r2SCAN run on scheelite-type sodium periodate (space group I4₁/a, #88), T/K = 300 finished: κ_lat (a axis) = 1.2 W/m·K, lattice thermal conductivity along the b axis = 1.2 W/m·K, lattice thermal conductivity κl in the c direction = 1.2 W/m·K
SevenNet-0 (machine-learned potential) run on ordered CdSe₀.₈Te₀.₂ (space group R3m, #160) finished: min. optical phonon freq. at Γ (imag. as negative) = 21.52 1/cm
r²SCAN shifted to the HSE06 gap + SOC run on CdZnTe2 (space group R3m) finished: calculated E_onset − Eg = 0.14 eV, direct absorption onset at α = 10 μm⁻¹ = 2.86 eV, linear absorption coefficient (direct transitions, 589 nm) = 3.5 per μm, η_max of an ideal 0.5 μm thick solar cell (direct transitions only) = 27.6 %
r²SCAN+rVV10 run on ScNbF₇ (space group P2₁, #4) finished: density = 3.96 g cm⁻³, formation energy with respect to competing phases = 7 meV per atom, cohesive energy per atom = 5.62 eV/atom
WC run on ordered MgS₀.₅Te₀.₅ (space group R3m, #160), (112̄0) surface plane, 8.5 Å thick finished: valence band maximum below the vacuum level = 5.79 eV
r2SCAN run on Sr₂PdZn₂ (space group C2/m, #12) finished: compression modulus = 37 GPa
r2SCAN run on SrCaAuN (space group Cmcm, #63) finished: compression modulus = 57 GPa
r²SCAN+U run on Co₃MnO₄ (space group Pmn2₁, #31) finished: heat of formation = -1.42 eV/atom